Calculated properties

| formula | symmetry | case | functional | result | experimental value |
|---|---|---|---|---|---|
| trigonal K2Ge2Si2O7 | P-3m1 | - | r2SCAN+rVV10 | volume 14.5 Å³/atom | - |
| hexagonal PbPtNa2 | P63/mmc | - | DFT-PBEsol | density 8.11 g/cm³; states at Fermi level 0.48 per eV per atom | - |
| cubic AuLi3H | Pm-3m | - | DFT-r2SCAN | net magnetic moment 0.00 μB/atom | - |
| sphalerite zinc telluride | - | - | PET-OMAD-S (machine-learned potential) | Poisson's ratio (Hill average) 0.293; longitudinal speed of sound in a polycrystal 3.753 km/s; transverse speed of sound in a polycrystal 2.031 km/s; elastic Debye temperature 222.2 K | Poisson's ratio = 0.31, longitudinal speed of sound = 3.8 km/s (298 K), Debye temperature = 215 K (zinc blende, effective value from Lamb-Mössbauer factor, 67Zn Mössbauer recoil-free fraction) |
| hexagonal YbBC | P-6m2 | - | r2SCAN+rVV10 | volume 10.0 Å³/atom | - |
| monoclinic ordered Ba0.5Sr0.5TiO3 | Cm | +1.5% biaxial strain in the (001) plane | MACE-MPA-0 (machine-learned potential) | energy relative to the unstrained cell 1.890 meV/atom; mean in-plane stress, positive in tension 1.651 GPa | - |
| rhombohedral antimony telluride | R-3m | 2D sheet, 3 layers | SevenNet-0+D3(BJ) (machine-learned potential) | cleavage energy 0.43 J/m2 | - |
| Fe(SeO4)F | C2/c | - | r2SCAN+U | net magnetic moment 0.00 μB/atom | - |
| tetragonal SnLiTe2 | I41/amd | - | DFT-r2SCAN | density 5.68 g/cm³; energy above competing phases 35 meV/atom; cohesive energy 2.89 eV/atom; states at Fermi level 0.30 per eV per atom | - |
| tetragonal aluminum phosphate | I-4 | - | DFT-PBEsol | lattice constant a 5.051 Å; lattice constant c 7.417 Å; density 2.140 g/cm³; mean distance to the nearest neighbour 1.568 Å; shortest distance from O to its first shell of neighbours 1.533 Å; longest distance from O to its first shell of neighbours 1.533 Å | AlPO4 (berlinite (trigonal), P3121): density = 2.63 g/cm³ (from lattice parameters) |
| orthorhombic SnAc2Te4Se3 | Amm2 | - | r2SCAN+rVV10 | share of sunlight that a flat surface absorbs 45 %; plasmonic quality −ε1/ε2 at 633 nm 0.04; reflectance at 633 nm 46 %; transmittance of daylight through a film 10 nm thick 60 %; contrast of the reflectance between polarisations at 633 nm 31 points; ratio of the second-greatest to the greatest of the three principal plasma energies 0.98 | - |
| RbPdCl3 | Pm-3m | - | r2SCAN+rVV10 | density 4.13 g/cm³; energy above competing phases -28 meV/atom; cohesive energy 3.25 eV/atom | - |